Calculations on rutile-type PdF2 (P42/mnm) with DFT (PBE) yield a calculated band gap Eg of 0.00 eV.
Calculations on BiLaRh (F-43m, No. 216) with r²SCAN+rVV10 yield a calculated band gap Eg of 0.00 eV.
With r²SCANh, we obtain for GaH6K2Na (Fm-3m, No. 225) a calculated band gap Eg of 2.10 eV.
With DFT (PBE), we obtain for Ge2STe (Cm) a calculated band gap Eg of 0.43 eV.
With GLLB-SC, we obtain for bismuth antimonate (BiSbO4) (P21/c, No. 14) ((001)-plane biaxial strain: -4.5%) a calculated band gap Eg of 3.13 eV.
Calculations on AgPS (Pnma, No. 62) with r²SCANh yield a calculated band gap Eg of 0.87 eV.
With DFT (PBE), we obtain for Os9Rh2Ta9 (I4/m, No. 87) a calculated band gap Eg of 0.00 eV.
With hybrid DFT (HSE06), we obtain for AlCl6Sc (R3, No. 146) a calculated band gap Eg of 5.28 eV.
With hybrid DFT (HSE06), we obtain for cubic boron monoarsenide (F-43m, No. 216) (under 10 GPa pressure) a calculated band gap Eg of 1.79 eV. Measurements on BAs (F-43m) at ambient pressure find a band gap of 1.8 eV (approximate value).
With hybrid DFT (HSE06), we obtain for AsF2O2Sb (P-1, No. 2) a calculated band gap Eg of 4.88 eV.
With DD-RSH-CAM with spin-orbit coupling, we obtain for Ba2ZnAsN (P21/m) a calculated band gap Eg of 1.51 eV.
Calculations on KO2Rh (R-3m, No. 166) with DFT (PBE) yield a calculated band gap Eg of 1.28 eV.
Calculations on BaMgSnSe4 (I-4) with hybrid DFT (HSE06) yield a calculated band gap Eg of 2.73 eV.
With DFT (r2SCAN), we obtain for F6Hg4Pb (P4/nmm, No. 129) a calculated band gap Eg of 2.15 eV.
Calculations on LuCrF6 (R-3) with r²SCAN+U yield a calculated band gap Eg of 4.28 eV.
Calculations on Al2GeI2 (I-4m2, No. 119) with hybrid DFT (HSE06) yield a calculated band gap Eg of 2.08 eV.
Calculations on BaBeTe2 (C2/c, No. 15) with hybrid DFT (HSE06) yield a calculated band gap Eg of 2.20 eV.
With LAK, we obtain for Ag4NiPdSn2 (Pm, No. 6) ((001)-plane biaxial strain: +3%) a calculated band gap Eg of 0.00 eV.
Calculations on AsBa2LiTe (P63/mmc, No. 194) with G0W0 with spin-orbit coupling yield a calculated band gap Eg of 2.14 eV.
Calculations on InSbTe3 (P-1, No. 2) with DFT (r2SCAN) yield a calculated band gap Eg of 0.00 eV.
With DFT (r2SCAN), we obtain for NbSiTi (P4/nmm, No. 129) a calculated band gap Eg of 0.00 eV.
With DFT (PBEsol), we obtain for ThCr2Si2-type BaP2Zn2(101) (thickness t = 11.4 Å) a calculated band gap Eg of 0.42 eV.
Calculations on cadmium selenate (CdSeO4) (Pmn21, No. 31) with DFT (r2SCAN) yield a calculated band gap Eg of 2.96 eV.
Calculations on Ca4AuSi3 (Amm2) with DFT (r2SCAN) yield a calculated band gap Eg of 0.00 eV.
With DFT (PBEsol), we obtain for LaRu4Si4Y (Cmmm, No. 65) a calculated band gap Eg of 0.00 eV.
Calculations on antifluorite dipotassium monoxide with r²SCAN+rVV10 yield a calculated band gap Eg of 2.22 eV.
With HSEsol, we obtain for Se4SiSr2 (P21/c, No. 14) a calculated band gap Eg of 3.15 eV.
With r²SCAN+rVV10, we obtain for Be2F6KLi (C2/c, No. 15) a calculated band gap Eg of 8.72 eV.
Calculations on Pt2SeCl2 (I-4m2) with hybrid DFT (HSE06) yield a calculated band gap Eg of 2.04 eV.
With hybrid DFT (HSE06), we obtain for HKSSi (P21/m, No. 11) a calculated band gap Eg of 1.97 eV.
With DFT (r2SCAN), we obtain for GeOsS (P21/c, No. 14) a calculated band gap Eg of 0.63 eV.
Calculations on hexagonal Na3P (P63/mmc) (+2% biaxial strain in the (0001) plane, other dimensions held) with DFT (r2SCAN) yield a calculated band gap Eg of 0.88 eV.